First-principles data

| Formula | Space group | experimental value | Theory | Result |
|---|---|---|---|---|
| full-Heusler Co2FeAl | - | saturation magnetisation = 1.23 T (bulk) | r²SCAN | saturation magnetization 1.29 T; spin polarization at the Fermi level 64 % |
| Mo2O2(PO4)(P2O7) | C2/c | - | r2SCAN+U | saturation magnetization 0.041 T |
| Fr2LiEuAt6 | Fm-3m | - | r2SCAN+rVV10 | saturation magnetization 0.15 T; spin polarization at the Fermi level 76 % |
| Cs6PaO6 | R-3 | - | r2SCAN+rVV10 | saturation magnetization 0.036 T; spin polarization at the Fermi level -100 % |
| Ca3Pa2PuP6 | C2/m | - | r²SCAN | saturation magnetization 0.23 T; spin polarization at the Fermi level 61 % |
| Y4Co3C5 | C2/m | - | r²SCAN | saturation magnetization 0.063 T; spin polarization at the Fermi level 36 % |
| CoPd3 | I4/mmm | CoPd3 (phase not stated): saturation moment per atom = 0.85 μB (extrapolated to 0 K and infinite field, magnetic induction) | r²SCAN | saturation magnetization 0.60 T |
| Ti2NbSb | P4/mmm | - | r²SCAN | saturation magnetization 0.037 T; spin polarization at the Fermi level 21 % |
| Mg6RuTe2 | P-62m | - | r²SCAN | saturation magnetization 0.009 T; spin polarization at the Fermi level 18 % |
| Sc4CoCu3 | P4/mmm | - | r²SCAN | saturation magnetization 0.049 T; spin polarization at the Fermi level 7 % |
| Fe3NiB2 | Fmm2 | - | r²SCAN | saturation magnetization 1.60 T; spin polarization at the Fermi level -43 % |
| BaAmO3 | Imma | - | r²SCAN | saturation magnetization 0.70 T |